Simulation summary

ordered CaRh₂Sn₁.₅Ge₀.₅ (P4̄m2, tetragonal) was studied in r²SCAN, where its quadrupole coupling size (Ge) equals 23.1 MHz and its highest NQR line (Ge) equals 3.84 MHz.

HfPt₄Ta (C2/m, monoclinic) was studied in r²SCAN, where its quadrupole coupling size (Ta) equals 183 MHz and its highest NQR line (Ta) equals 38.7 MHz.

CuMgSr₂ (Amm2, orthorhombic) was studied in r²SCAN, where its quadrupole coupling size (Cu) equals 6.06 MHz and its highest NQR line (Cu) equals 3.23 MHz.

NaGaCr2O8 (C2/m) was studied in r²SCAN, where its quadrupole coupling size (Ga) equals 4.21 MHz, its highest NQR line (Ga) equals 2.12 MHz, its field gradient Vzz (Cr) equals 1.41 ×10²¹ V/m², its field gradient's asymmetry (Cr) equals 0.20, its quadrupole coupling size (Cr) equals 5.11 MHz and its highest NQR line (Cr) equals 2.57 MHz.

Within r²SCAN, MgThSe3 (Cmcm) is found to have a quadrupole coupling size (Th) of 1321 MHz and a highest NQR line (Th) of 386 MHz.

Within r²SCAN, ilmenite cadmium metastannate (R3̄, rhombohedral) is found to have a quadrupole coupling size (O) of 3.57 MHz and a highest NQR line (O) of 1.02 MHz.

Within r²SCAN, BaCrCuS₃ (P2₁/m, monoclinic) is found to have a quadrupole coupling size (Cu) of 5.08 MHz, a highest NQR line (Cu) of 2.54 MHz, a field gradient Vzz (Cr) of -2.48 ×10²¹ V/m², a field gradient's asymmetry (Cr) of 0.52, a quadrupole coupling size (Cr) of 9.01 MHz and a highest NQR line (Cr) of 4.70 MHz.

Within r²SCAN, Al₂Cu₂NiPtTi₂ (P4̄m2, tetragonal) is found to have a quadrupole coupling size (Ni) of 1.84 MHz, a highest NQR line (Ni) of 0.921 MHz, a field gradient Vzz (Al) of 0.19 ×10²¹ V/m², a quadrupole coupling size (Al) of 0.679 MHz and a highest NQR line (Al) of 0.203 MHz.

Within r²SCAN, CuSn₂Zr (P4/nmm, tetragonal) is found to have a quadrupole coupling size (Cu) of 0.993 MHz and a highest NQR line (Cu) of 0.497 MHz.

Within r²SCAN, CaPd₂Zn₃ (Cmcm, orthorhombic) is found to have a quadrupole coupling size (Pd) of 149 MHz and a highest NQR line (Pd) of 44.1 MHz.

Within r²SCAN, LaTaPt2Sn2 (Pmn21) is found to have a quadrupole coupling size (Ta) of 400 MHz and a highest NQR line (Ta) of 85.6 MHz.

MoNa₄O₈Sc₃ (R3̄m, rhombohedral) was studied in r2SCAN+U, where its quadrupole coupling size (Mo) equals 0.983 MHz and its highest NQR line (Mo) equals 0.295 MHz.

FeGa₂Ta₃Zr₃ (P6̄2m, hexagonal) was studied in r²SCAN, where its quadrupole coupling size (Ga) equals 36.0 MHz and its highest NQR line (Ga) equals 18.0 MHz.

ZnCrPuO6 (P-31c) was studied in r2SCAN+U, where its quadrupole coupling size (Cr) equals 0.187 MHz, its highest NQR line (Cr) equals 0.094 MHz, its field gradient Vzz (O) equals -5.86 ×10²¹ V/m², its field gradient's asymmetry (O) equals 0.40, its quadrupole coupling size (O) equals 3.63 MHz and its highest NQR line (O) equals 1.06 MHz.

Within r²SCAN, CoGa₃Ge₂Hf₃ (P6̄2m, hexagonal) is found to have a quadrupole coupling size (Co) of 5.04 MHz, a highest NQR line (Co) of 1.08 MHz, a field gradient Vzz (Ga) of -8.24 ×10²¹ V/m², a field gradient's asymmetry (Ga) of 0.25, a quadrupole coupling size (Ga) of 34.1 MHz and a highest NQR line (Ga) of 17.2 MHz.

NiSeO₄·H₂O (C2/c, monoclinic) was studied in r2SCAN+U, where its quadrupole coupling size (H) equals 0.206 MHz, its highest NQR line (H) equals 0.159 MHz, its field gradient Vzz (Se) equals -2.45 ×10²¹ V/m² and its field gradient's asymmetry (Se) equals 0.81.